crystal & symmetry & functional & result \\
\hline
In$_3$NaP$_2$Te$_2$ & P-4m2, No. 115 & r2SCAN & volume of the unit cell 251.2 Å³; number of atoms in the cell 8 \\
BaCa$_3$Sr$_2$ & P4/mmm, No. 123 & r²SCAN+SOC & cell volume V (6 atoms) 306.8 Å³; volume per atom 51.13 Å³ \\
NaH (sodium hydride) & Fm-3m, No. 225 & PET-OMATPES (a learned potential that was trained on r²SCAN), at its own relaxed structure and not DFT's & conventional cell volume 108.8 Å³; number of formula units Z 4 \\
pyrochlore Lu$_2$O$_7$V$_2$ & - & r2SCAN & unit-cell volume 969.8 Å³; number of formula units Z 8; volume per atom 11.02 Å³ \\